Calculated properties

r2SCAN gives a neutral O vacancy in Zr5Ti7O24 (Pc) (site 2a at 0.23 0.17 0.35, O-rich) an energy of formation with atoms fixed at their unrelaxed positions of 5.83 eV and a net moment change of 0.0 μB.
r2SCAN predicts that a neutral iridium vacancy (VIr) in RuIr3O8 (Immm) (site 2b at 0 0.5 0.5, Ir-rich) has an energy of formation with atoms fixed at their unrelaxed positions of 5.20 eV and a net moment change of 0.5 μB.
r2SCAN gives a neutral titanium vacancy (VTi) in TiBe12 (I4/mmm) (Ti-rich) an energy of formation with atoms fixed at their unrelaxed positions of 4.66 eV and a net moment change of 0.0 μB.
r2SCAN+rVV10 gives a neutral copper vacancy (VCu) in CuZn2GaTe4 (I-42m) (Cu-rich) an energy of formation with atoms fixed at their unrelaxed positions of 0.55 eV.
r2SCAN predicts that a neutral Nb vacancy in Gd3NbO7 (C2221) (Nb-rich) has an energy of formation with atoms fixed at their unrelaxed positions of 18.71 eV and a net moment change of 3 μB.
r2SCAN+rVV10 predicts that a neutral chlorine vacancy (VCl) in In(TeO3)Cl (P2_1/c) (Cl-rich) has an energy of formation with atoms fixed at their unrelaxed positions of 3.94 eV and a net moment change of 1 μB.
r2SCAN gives a neutral germanium vacancy (VGe) in TiFeRuGe (F-43m) (Ge-rich) (remark: ends as Ru on Ge's site beside a vacancy of Ru) an energy of formation with atoms fixed at their unrelaxed positions of 4.48 eV.
r2SCAN gives a neutral gallium vacancy (VGa) in Zn4InGaO7 (P6_3/mmc) (Ga-rich) an energy of formation with atoms fixed at their unrelaxed positions of 9.58 eV.
r2SCAN predicts that a neutral oxygen vacancy (VO) in Ba3Nb5O15 (P4/mbm) (site 2d at 0 0.5 0, O-rich) has an energy of formation with atoms fixed at their unrelaxed positions of 6.72 eV and a net moment change of 0.0 μB.
r2SCAN gives a neutral tantalum vacancy (VTa) in Cu3TaSe3S (R3m) (Ta-rich) an energy of formation with atoms fixed at their unrelaxed positions of 6.39 eV and a net moment change of 1 μB.
r2SCAN gives a neutral Sn vacancy in PrAgSn (P63mc) (Sn-rich) an energy of formation with atoms fixed at their unrelaxed positions of 3.31 eV.
r2SCAN gives a neutral Pd vacancy in La4PdO7 (C2/m) (Pd-rich) (remark: Another defect let the crystal relax to a form that is 3 meV per atom lower, so the crystal is unstable at 0 K) an energy of formation with atoms fixed at their unrelaxed positions of 2.95 eV.
r2SCAN+U predicts that a neutral barium vacancy (VBa) in BaMoO3 (P4/mmm) (Ba-rich) (remark: Another defect let the crystal relax to a form that is 19 meV per atom lower, so the crystal is unstable at 0 K, and these numbers are for the undistorted form) has an energy of formation with atoms fixed at their unrelaxed positions of 6.62 eV.
r2SCAN predicts that a neutral germanium vacancy (VGe) in LaMn2Ge2 (I4/mmm) (Ge-rich) has an energy of formation with atoms fixed at their unrelaxed positions of 2.39 eV and a net moment change of 0.0 μB.
r2SCAN predicts that a neutral carbon vacancy (VC) in LaB2C2 (P4/mbm) (C-rich) has an energy of formation with atoms fixed at their unrelaxed positions of 4.18 eV.
r2SCAN+rVV10 gives a neutral sulfur vacancy (VS) in Bi2OS2 (P4/nmm) (site 2c at 0.25 0.25 0.39, S-rich) an energy of formation with atoms fixed at their unrelaxed positions of 2.07 eV.